[r2SCAN] L21 Co2TiSi: density = 6.90 g cm⁻³, energy above the lowest-energy combination of other phases = -98 meV per atom, cohesive energy = 5.39 eV per atom, density of states at the Fermi energy = 0.20 per eV per atom
[r2SCAN] MgZn3O4 (space group Pm-3m): density = 6.13 g cm⁻³, energy above the lowest-energy combination of other phases = 74 meV per atom, cohesive energy = 4.08 eV per atom
[PBE] CeRh3B2 (space group No. 191): density = 9.68 g cm⁻³, energy above the lowest-energy combination of other phases = 0 meV per atom, cohesive energy = 6.36 eV per atom, density of states at the Fermi energy = 0.76 per eV per atom
[r2SCAN] La2Ru2Pb (space group Cmmm): density = 8.87 g cm⁻³, cohesive energy = 5.03 eV per atom, density of states at the Fermi energy = 0.643 per eV per atom
[PBE] Gd2Mg3Au5 (space group No. 166): density = 10.86 g cm⁻³, energy above the lowest-energy combination of other phases = 13 meV per atom, cohesive energy = 3.43 eV per atom, density of states at the Fermi energy = 0.55 per eV per atom
[r2SCAN] K4CrAgAs2 (space group No. 44): density = 3.22 g cm⁻³, cohesive energy = 2.34 eV per atom
[r2SCAN+U] O3-type NaCrO2: density = 4.37 g cm⁻³, energy above the lowest-energy combination of other phases = -164 meV per atom
[r2SCAN] MgZn3Se4 (space group Pmn21): density = 4.71 g cm⁻³, energy above the lowest-energy combination of other phases = 12 meV per atom, cohesive energy = 3.02 eV per atom
[r2SCAN] CsSrCd4 (space group Imm2): density = 5.69 g cm⁻³, cohesive energy = 1.26 eV per atom, density of states at the Fermi energy = 0.85 per eV per atom
[r2SCAN+rVV10] CsAgAu2Te2 (space group No. 66): density = 7.86 g cm⁻³, cohesive energy = 3.17 eV per atom
[r2SCAN] LiAlSiI3Br5 (space group P213): density = 3.41 g cm⁻³, energy above the lowest-energy combination of other phases = 35 meV per atom, cohesive energy = 2.86 eV per atom
[r2SCAN+rVV10] NaAcSb2Te (space group No. 129): density = 6.81 g cm⁻³, energy above the lowest-energy combination of other phases = 29 meV per atom, cohesive energy = 3.67 eV per atom, density of states at the Fermi energy = 0.33 per eV per atom